Calculated properties

Compound; Symmetry; Method; Result
MoWFe6Si4; I4/mmm; DFT-HSE06; "unit cell volume 260.0 Å³; number of formula units Z 2; volume per atom 10.83 Å³"
rock-salt AgCl; Fm-3m; r2SCAN+D4; "unit cell volume 167.8 Å³; number of atoms in the cell 8"
NaLiSn2Cl6; R3; DFT-r2SCAN; "unit cell volume (hexagonal axes) 841.5 Å³; number of formula units Z 3"
Mg2ZnCdTe4; Pm; DFT-r2SCAN; "unit cell volume 262.5 Å³; number of formula units Z 1"